Calculated properties

r2SCAN run on Cu₂BeGeTe₄ (#82) finished: net magnetic moment = 0.00 μB/formula unit
r2SCAN run on HfFe₄P₂ (#136) finished: total spin moment = 9.20 μB/formula unit
r2SCAN run on MgZn₇O₈ (#216) finished: total spin moment = 0.00 μB per formula unit
PBE run on Cr₄Ta₄Si₇ (#139) finished: magnetic moment per formula unit = 0.00 μB